* NdPt5 (P6/mmm): r2SCAN interband ε2 (3 eV) 14, interband ε2 (5 eV) 7.3
* Cu2Ag7 (I4/mmm): r2SCAN interband ε2 (0.5 eV) 21, interband ε2 (0.75 eV) 10, interband ε2 (1 eV) 3.0, interband ε2 (1.25 eV) 1.4, interband ε2 (1.5 eV) 0.74, interband ε2 (2 eV) 0.66
* cubic ZnNiY$_4$ (F$\bar{4}$3m): r2SCAN interband ε2 (0.5 eV) 63, interband ε2 (0.75 eV) 41, interband ε2 (1 eV) 32, interband ε2 (1.25 eV) 26, interband ε2 (1.5 eV) 23, interband ε2 (2 eV) 22
* orthorhombic CuIrNi$_2$ (Cmmm): r2SCAN interband ε2 (3 eV) 13, interband ε2 (5 eV) 5.2
* hexagonal Pt$_2$Rh$_3$La (P6/mmm): r2SCAN interband ε2 (3 eV) 15, interband ε2 (5 eV) 8.7
* A15 Mo3Sn (Pm-3n): r2SCAN interband ε2 (3 eV) 22, interband ε2 (5 eV) 9.2
* Rh2CrSb (I4/mmm): r2SCAN interband ε2 (0.5 eV) 30, interband ε2 (0.75 eV) 38, interband ε2 (1 eV) 41, interband ε2 (1.25 eV) 38, interband ε2 (1.5 eV) 33, interband ε2 (2 eV) 31
* BaY4In5 (P4/mmm): r2SCAN interband ε2 (3 eV) 11, interband ε2 (5 eV) 5.6
* Pt2Te (C2/m): r2SCAN interband ε2 (3 eV) 15, interband ε2 (5 eV) 7.8
* tetragonal Pd$_9$ZrY$_2$ (P4/mmm): r2SCAN interband ε2 (0.5 eV) 9.8, interband ε2 (0.75 eV) 3.1, interband ε2 (1 eV) 5.4, interband ε2 (1.25 eV) 5.6, interband ε2 (1.5 eV) 5.1, interband ε2 (2 eV) 29
* tetragonal Al$_{14}$Ni (P4$_2$/mnm): r2SCAN interband ε2 (3 eV) 10, interband ε2 (5 eV) 2.5
* Ta3VMn2 (P4/mmm): r2SCAN interband ε2 (0.5 eV) 42, interband ε2 (0.75 eV) 33, interband ε2 (1 eV) 35, interband ε2 (1.25 eV) 35, interband ε2 (1.5 eV) 28, interband ε2 (2 eV) 26